Computed values

Task: estimate the revPBE result for γ-BrCu.
Answer: unit cell volume 195.8 Å³ and number of formula units Z 4

Task: estimate the vdW-DF3-opt2 result for tetragonal CoSn2 (I4/mcm).
Answer: unit cell volume (12 atoms) 218.0 Å³

Q: What does DFT-PBEsol give for trigonal N2VZr (P3m1)?
A: The unit cell volume (12 atoms) is 121.3 Å³.

Q: What does DFT-r2SCAN give for cubic Ca3Ir4Si4 (I-43m)?
A: The unit cell volume is 408.3 Å³ and the number of atoms in the cell is 22.

Q: What does DFT-HSE06 give for YMoN3 (Ama2)?
A: The unit cell volume (20 atoms) is 289.3 Å³.

Task: estimate the PET-OMat-S (machine-learned potential) result for SrSnCdSb2 (Cmc21).
Answer: unit cell volume 629.4 Å³ and number of formula units Z 4

Task: estimate the PET-OMAD-S (machine-learned potential) result for cubic HfOS (P213).
Answer: unit cell volume 178.6 Å³ and number of atoms in the cell 12

Q: What does DFT-PBE give for cubic Cl3HLi4 (Pm-3m)?
A: The unit cell volume is 125.0 Å³, the number of atoms in the cell is 8 and the volume per atom is 15.63 Å³.